Calculated properties

Formula  Space group  Case  Functional  Remark  Result
CaTi2O5  Pmmn  -  r²SCAN  -  volume 12.8 Å3/atom
tetragonal La₂MgPd₃Al₄  P4̄m2, tetragonal  -  r²SCAN  -  D(E_F) 0.73 per eV per atom
zinc blende CdTe  -  arsenic–phosphorus complex (As_{Te}–P_{Te})  HSE06  shallow levels aren't counted  maximum stable defect charge q 2 e; q_min (most negative stable charge) -2 e
tetragonal Fe₃AuAl₄  P4/mmm, tetragonal  -  r²SCAN  -  Fe 3d contribution to N(E_F) in states per eV per Fe atom 1.31; Au 5d contribution to N(E_F) in states per eV per Au atom 0.075; Al 3p contribution to N(E_F) in states per eV per Al atom 0.13
hexagonal Al₅C₃N  P6₃mc, hexagonal  (213̄0) surface plane, terminated by Al₃CN over Al₄C₄  r²SCAN  -  displacement of surface carbon atoms away from the middle of the slab 0.19 Å; displacement of surface nitrogen atoms away from the middle of the slab -0.35 Å
SnMo₆S₈ Chevrel phase  -  -  r²SCAN  -  Sn 5s contribution to N(E_F) in states per eV per Sn atom 0.081; Sn 5p contribution to N(E_F) in states per eV per Sn atom 0.18; Mo 4d contribution to N(E_F) in states per eV per Mo atom 1.15; S 3p contribution to N(E_F) in states per eV per S atom 0.35
YTh2GeSi4  Fdd2  (001) surface  RPBE  on the first side of (001), next to Si, Th and Y, at a higher saddle than the lowest, with the bond at 1.29 Å  RPBE energy of the N₂ dissociation transition state relative to the gas-phase molecule and clean surface 1.32 eV
amorphous Zn42In30Mg28 oxide  -  -  r2SCAN+rVV10  a learned potential made the glass  volumetric mass density 5.404 g/cm3; Young's modulus (Y) 103.780 GPa; average number of nearest neighbors per cation 4.670; avg. bond length 2.051 Å; formation energy per atom -1.944 eV per atom